{"compound": "K4CdCl6", "space_group": "R-3c", "method": "MACE-MPA-0 (machine-learned potential)", "conventional cell volume (hexagonal axes, 66 atoms) [Å³]": 2009}
{"compound": "rubidium iridium sulfide (RbIrS2)", "space_group": "P63/mmc, #194", "method": "r²SCAN", "unit cell volume [Å³]": 168.5, "number of atoms in the cell": 8, "volume per atom [Å³]": 21.06}
{"compound": "orthorhombic AgAlO2", "method": "r²SCAN", "unit cell volume [Å³]": 203.7, "number of atoms in the cell": 16}
{"compound": "PtCo2Pd5", "space_group": "Pm", "method": "MACE-MPA-0 (machine-learned potential)", "unit-cell volume [Å³]": 116.0, "number of formula units Z": 1}